Within Boltzmann equation in r2SCAN, with Te's mass set to 209, rock-salt BaTe [Fm-3m, cubic] (temperature: 300, mass of: Te, mass: 209.0) is found to have a coherence fraction κ_C/(κ_P + κ_C) at room temperature from r2SCAN BTE calculations with one element's mass modified of 1.00 %, a 4-phonon to total scattering rate ratio τ_4ph⁻¹/τ_tot⁻¹ for heat-carrying modes with one element's mass rescaled (phonon BTE, r2SCAN, 300 K) of 18.0 %, a mean free path above which phonons carry half of the heat at room temperature (Boltzmann transport equation, r²SCAN, altered mass for one element) of 33.8 nm, a lattice thermal conductivity along the a axis at room temperature from the Boltzmann transport equation in r2SCAN with the atomic mass of one element changed of 6.15 W/(m K), a κ_L along b at room temperature (r2SCAN, phonon BTE, modified mass for one element) of 6.15 W/(m K) and a r²SCAN Boltzmann transport lattice thermal conductivity κ_lat along c at room temperature with an artificial mass for one element of 6.15 W/(m K).
Within Boltzmann equation in r2SCAN, with Zn's mass set to 24.3, Mg2ZnO3 [Immm] (temperature: 300, mass of: Zn, mass: 24.3) is found to have a coherence fraction κ_C/(κ_P + κ_C) at room temperature from r2SCAN BTE calculations with one element's mass modified of 2.84 %, a 4-phonon to total scattering rate ratio τ_4ph⁻¹/τ_tot⁻¹ for heat-carrying modes with one element's mass rescaled (phonon BTE, r2SCAN, 300 K) of 10.8 %, a mean free path above which phonons carry half of the heat at room temperature (Boltzmann transport equation, r²SCAN, altered mass for one element) of 42.8 nm, a lattice thermal conductivity along the a axis at room temperature from the Boltzmann transport equation in r2SCAN with the atomic mass of one element changed of 32.34 W/(m K), a κ_L along b at room temperature (r2SCAN, phonon BTE, modified mass for one element) of 27.25 W/(m K) and a r²SCAN Boltzmann transport lattice thermal conductivity κ_lat along c at room temperature with an artificial mass for one element of 28.95 W/(m K).
Within Boltzmann equation in r2SCAN, with Si's mass set to 116.2, orthorhombic MgSiAsP [I212121, orthorhombic] (temperature: 300, mass of: Si, mass: 116.2) is found to have a coherence fraction κ_C/(κ_P + κ_C) at room temperature from r2SCAN BTE calculations with one element's mass modified of 0.51 %, a 4-phonon to total scattering rate ratio τ_4ph⁻¹/τ_tot⁻¹ for heat-carrying modes with one element's mass rescaled (phonon BTE, r2SCAN, 300 K) of 6.2 %, a mean free path above which phonons carry half of the heat at room temperature (Boltzmann transport equation, r²SCAN, altered mass for one element) of 221.0 nm, a lattice thermal conductivity along the a axis at room temperature from the Boltzmann transport equation in r2SCAN with the atomic mass of one element changed of 15.62 W/(m K), a κ_L along b at room temperature (r2SCAN, phonon BTE, modified mass for one element) of 16.11 W/(m K) and a r²SCAN Boltzmann transport lattice thermal conductivity κ_lat along c at room temperature with an artificial mass for one element of 16.50 W/(m K).